DFT results

[r²SCAN] Sc2Pt2Ga3Sn (Cm): states at the Fermi level per eV per atom of its element (Sc 3d) = 0.49, states at the Fermi level per eV per atom of its element (Pt 5d) = 0.12, states at the Fermi level per eV per atom of its element (Ga 4s) = 0.014, states at the Fermi level per eV per atom of its element (Ga 4p) = 0.14, states at the Fermi level per eV per atom of its element (Sn 5s) = 0.013, states at the Fermi level per eV per atom of its element (Sn 5p) = 0.18
[HSE06+SOC] BaSr3Zr4O12 (Pm), holes: Seebeck coefficient at 900 K (doping 1e+18 per cm³) = 873 μV/K, Seebeck coefficient at 900 K (doping 1e+19 per cm³) = 675 μV/K, Seebeck coefficient at 900 K (doping 1e+20 per cm³) = 476 μV/K, Seebeck coefficient at 900 K (doping 1e+21 per cm³) = 279 μV/K
[r²SCAN] Ti5CN4 (R-3m): mean Bader charge (Ti) = 1.84 e, mean Bader charge (C) = -1.91 e, mean Bader charge (N) = -1.82 e
[r²SCAN+U shifted to the HSE06 gap] Ra2FeNpO6 (I4/mmm): computed onset above band gap = 0.65 eV, onset of direct absorption at 10 per μm = 3.57 eV, direct absorption at 589 nm = 0.00 per μm, efficiency of an ideal solar cell 0.5 μm thick by direct absorption = 7.7 %
[PET-OMat-S (machine-learned potential)] Pb5MgSe3Te3 (P3m1), (11-20) biaxial strain, ε = -3%: energy relative to the unstrained cell = 11.84 meV/atom, mean in-plane stress, positive in tension = -2.136 GPa
[r²SCAN+SOC] Ba2AuSb (Fm-3m) (remark: The undoped crystal's own electrons and holes change the coefficient by 10 μV/K or more up to 10¹⁹ per cm³ at 900 K, and the second set's often at heavier doping and lower temperature too. Those values hang on the gap, and on giving electrons and holes the same relaxation time. r2SCAN usually makes a gap too narrow. HSE06 gives these bands a gap of 0.90 eV): undoped Seebeck coefficient with scattering by density of states (600 K) = -312 μV/K, undoped Seebeck coefficient with scattering by density of states (900 K) = -178 μV/K
[r²SCAN+rVV10] Cs2LiHgBr5 (Cmc21): field gradient Vzz (Li) = -0.056 ×10²¹ V/m², quadrupole coupling size (Li) = 0.054 MHz, highest NQR line (Li) = 0.029 MHz
[r²SCAN] TiTaRhIr (I-4m2): computed band gap = 0.00 eV
[PBEsol] AgSn2 (R-3m): lowest optical phonon at the zone centre (negative if imaginary) = 87.53 cm⁻¹
[r²SCAN+rVV10] RbLiPbCl4 (P21/m): energy above hull = 37 meV/atom, cohesive energy = 3.41 eV/atom, density = 3.88 g/cm³, formation energy with spin-orbit coupling = -1.823 eV/atom
[r²SCAN] Ti4Ir2Zn3 (C2/m): mean Bader basin volume (Ti) = 10.5 Å³, mean Bader basin volume (Ir) = 25.8 Å³, mean Bader basin volume (Zn) = 15.3 Å³
[PET-OMAD-S (machine-learned potential)] ordered LiAgSe0.5Te0.5 (P-6m2): volume = 20.2 Å³ per atom
[PET-OMat-S+D3(BJ) (machine-learned potential)] ordered BeS0.2Te0.8 (Imm2): formation energy = -0.44 eV per atom
[r²SCAN] MgIr5Zn6 (Immm), 193Ir Mössbauer spectrum: mean isomer shift against Ir metal = -1.10 mm/s
[r²SCAN+rVV10, against HSE06's band edges] InAsSe3 (Cmc21), interstitial H: defect's deepest level, from the nearer band edge = 0.48 eV, defect's donor level, below the conduction-band bottom = 0.48 eV, defect's acceptor level, above the valence-band top = 0.74 eV, formation energy of interstitial H⁺ at the valence-band top = 0.60 eV
[r²SCAN] antiperovskite Mn3PdN (Pm-3m): elastic constant (C11) = 243 GPa, elastic constant (C12) = 81.9 GPa, elastic constant (C44) = 73.7 GPa
[r²SCAN] MgZnSi (F-43m): absorption of a small sphere in water (400 to 700 nm) = 3.7 μm²/μm³, absorption of a small sphere in water (700 to 1350 nm) = 0.06 μm²/μm³
[HSE06+SOC] ordered Sr0.5Ca1.5Si (Pmc21), electron carriers: highest power factor over relaxation time (with a coefficient of at least 100 microvolt per K, 300 K) = 3.2 ×10¹⁰ W/(m K² s), highest power factor over relaxation time (with a coefficient of at least 100 microvolt per K, 600 K) = 19 ×10¹⁰ W/(m K² s)
[diffusion Monte Carlo on cohesion (with LDA's fixed nodes)] Al5As3Se3 (Pmm2): cohesive energy by diffusion Monte Carlo = 3.94 eV per atom
[AM05] SnSi6 (C2/m), Vac_{Si}^0 defect (site 2 of 6), 42-atom simulation cell, Si-rich chemical potentials (remark: doubtful: it includes the strain energy of another functional's geometry): formation energy = 3.22 eV
[r²SCAN+rVV10] Na2(NH3)2B12H12 (P-3m1): nearest neighbours (N–H) = 1.02 Å, nearest neighbours (B–H) = 1.19 Å, nearest neighbours (Na–H) = 2.36 Å
[PBEsol] NaRhTe2 (R-3m): lowest optical phonon at the zone centre (negative if imaginary) = 90.31 cm⁻¹
[r²SCAN] K5La4Si4O16F (I-4): shear modulus = 40.1 GPa, Young's modulus = 105 GPa, Poisson ratio = 0.31, density = 4.36 g/cm³, hydrostatic bulk modulus = 91.9 GPa, universal anisotropy index = 0.29
[r²SCAN+U+rVV10] Cs4MnSb2Br12 (R-3m): net magnetic moment = 0.00 μB per atom